Simulation summary

Crystal & Symmetry & Method & Calculated onset above band gap [eV] & Onset of direct absorption at 10 per μm [eV] & Direct absorption at 589 nm [per μm] & Efficiency of an ideal solar cell 0.5 μm thick by direct absorption [%] \\
\hline
Sr$_{3}$Mn$_{2}$N$_{4}$ & Pnna & r2SCAN shifted to the HSE06 gap & 0.11 & 1.73 & 20 & 29.5 \\